r2SCAN+U predicts that monoclinic GeV₂MoO₁₀ [P2₁] has a volume of the unit cell (28 atoms) of 407.4 Å³.
optB88-vdW gives rhombohedral Bi₂HgTe₂Se₂ [R-3m] a volume of the unit cell (hexagonal axes) of 647.4 Å³ and a number of formula units Z of 3.
DFT (PBEsol) gives tetragonal Nb₂Se₅ [I4/mmm] a volume of the unit cell of 545.2 Å³ and a number of atoms in the cell of 14.
r2SCAN meta-GGA predicts that monoclinic AgGa₆Al₅ [C2/m] has a volume of the unit cell of 416.2 Å³, a number of atoms in the cell of 24 and a volume per atom of 17.34 Å³.
r2SCAN+rVV10 gives C2H10F10N2Np2 [C2/c] a volume of the unit cell of 964.1 Å³ and a number of formula units Z of 4.
PET-OMat-S (machine-learned potential) gives rhombohedral AlVC₂ [R3m] a volume of the unit cell (hexagonal axes) of 143.9 Å³ and a number of atoms in the cell of 12.
LAK predicts that monoclinic Li₂WO₃(TeO₃) [P2₁/c] has a volume of the unit cell of 502.8 Å³ and a number of formula units Z of 4.
DFT (PBE) gives tetragonal Ti₄O₅ [I4/m] a volume of the unit cell of 183.8 Å³, a number of atoms in the cell of 18 and a volume per atom of 10.21 Å³.
r2SCAN meta-GGA gives tetragonal NbSiP [P4/nmm] a volume of the unit cell (Z = 2) of 90.95 Å³.
DFT (PBEsol) gives Mo3WGe4Si4 [I4mm] a volume of the unit cell of 337.5 Å³, a number of atoms in the cell of 24 and a volume per atom of 14.06 Å³.
r2SCAN meta-GGA gives rhombohedral BiTeF [R-3m] a volume of the unit cell (hexagonal axes) of 477.2 Å³ and a number of atoms in the cell of 18.
r2SCAN meta-GGA gives hexagonal Mg₂InN [P6₃/mmc] a volume of the unit cell of 135.4 Å³ and a number of atoms in the cell of 8.
DFT (PBEsol) gives triclinic Rb₂Cd₂OS₂ [P-1] a volume of the unit cell (7 atoms) of 173.1 Å³.
r2SCAN meta-GGA gives MgP4 [P21/c] a volume of the unit cell (10 atoms) of 196.2 Å³.
r2SCAN+rVV10 gives Pb2GaBr6Cl [P1] a volume of the unit cell of 301.9 Å³ and a number of atoms in the cell of 10.
DFT (PBEsol) gives tetragonal LaAg₃Si [I4mm] a volume of the unit cell of 205.0 Å³ and a number of atoms in the cell of 10.